First-principles data

At the PET-MAD-S 1.6+D3(BJ) (machine-learned potential) level, AsP5 (Cm) shows a conventional cell volume of 243.9 Å³ and a number of atoms in the cell of 12.